Computed values

Formula & Space group & Method & Electron density of states mass [m_e] & Effective density of conduction states at 300 K [per cm³] & Distance to the next conduction band [eV] & Hole mass [m_e] & Hole density of states mass [m_e] & Effective density of valence states at 300 K [per cm³] \\
\hline
hexagonal KBaLaF$_{6}$ & P$\bar{6}$, No. 174 & DFT (r2SCAN) & 25 & 3.2e+21 & 0.07 & 10 & 18 & 1.9e+21 \\